Calculated properties

[r2SCAN+rVV10] film of trigonal HfS₂(0001) on tetragonal SnO₂(100): ideal work of separation (W_sep) = 0.29 J m⁻², minimum distance across the interface d_min = 3.06 Å, interfacial dipole shift = -0.40 eV
[r2SCAN+rVV10] film of cubic YSe(100) on cubic LaP(100) (remark: this method failed a lab check: work of separation): ideal work of separation (W_sep) = 0.77 J m⁻²
[r2SCAN+rVV10] film of rhombohedral KErTe₂(0001) on hexagonal WSe₂(0001): ideal work of separation (W_sep) = 0.281 J m⁻², minimum distance across the interface d_min = 3.28 Å, interfacial dipole shift = -2.23 eV
[r2SCAN+rVV10] film of bcc Li(110) on β-Mo₂N(101): ideal work of separation (W_sep) = 2.67 J m⁻², minimum distance across the interface d_min = 1.90 Å, V_CPD = -0.688 eV
[r2SCAN+rVV10] film of NaCl-type NdSb(100) on cubic PbTiO₃(100) (remark: this method failed a lab check: work of separation): ideal work of separation (W_sep) = 0.860 J m⁻²
[r2SCAN+rVV10] Co(0001) on top of ScN(001) (remark: this method failed its lab check): separation work = 1.80 J m⁻², adhesion work (no more than twice the surface energy of the metal) = 1.80 J m⁻², equilibrium contact angle = 107 °
[r2SCAN+rVV10] Pm-3n V3Sb(110) on Pm-3m SmRh(110), fit 3: ideal work of separation (W_sep) = 3.57 J m⁻², minimum distance across the interface d_min = 2.33 Å, V_CPD = 0.370 eV
[r2SCAN+rVV10] film of cubic ZnSe(110) on cubic BaSnO₃(100), coincidence cell 3: ideal work of separation (W_sep) = 0.749 J m⁻², minimum distance across the interface d_min = 1.99 Å, interfacial dipole shift = 0.838 eV
[r2SCAN+rVV10] film of cubic RbCl(100) on tetragonal HgCdTe₂(001) [zincblende (100)]: ideal work of separation (W_sep) = 0.254 J m⁻², minimum distance across the interface d_min = 3.00 Å, interfacial dipole shift = -0.728 eV
[r2SCAN+rVV10] film of orthorhombic Ta₃I₇(001) on scheelite-type HfGeO₄(001): ideal work of separation (W_sep) = 0.189 J m⁻², minimum distance across the interface d_min = 3.16 Å, interfacial dipole shift = -0.517 eV
[r2SCAN+rVV10] film of orthorhombic BaPd(010) on tetragonal CuAlS₂(101) (remark: this method failed a lab check: work of separation): ideal work of separation (W_sep) = 1.09 J m⁻²
[r2SCAN+rVV10] film of face-centered cubic Ag(100) on orthorhombic LaOS(110), coincidence cell 3 (remark: this method failed a lab check: work of separation): ideal work of separation (W_sep) = 0.771 J m⁻²